DFT results

Cs4NbInP4 (space group I222) (temperature: 900, bands: hse06, carriers: holes, doping: 19) was studied in r²SCAN's bands fitted to HSE06's (with spin-orbit coupling), where its band gap of the bands used, in HSE06 with spin-orbit coupling equals 1.57 eV. Within r²SCAN's bands fitted to HSE06's (with spin-orbit coupling), CaBi₂O₆ (space group P-31m) is found to have a band gap of the bands used, in HSE06 with spin-orbit coupling of 2.67 eV. tetragonal CsN₃ (space group I4/mcm) (temperature: 600, bands: hse06, carriers: holes, doping: 19) was studied in r²SCAN's bands fitted to HSE06's (with spin-orbit coupling), where its band gap of the bands used, in HSE06 with spin-orbit coupling equals 5.49 eV. stannite Cu₂HgSiTe₄ (temperature: 900, bands: hse06, carriers: electrons, doping: 19) was studied in r²SCAN's bands fitted to HSE06's (with spin-orbit coupling), where its band gap of the bands used, in HSE06 with spin-orbit coupling equals 0.68 eV.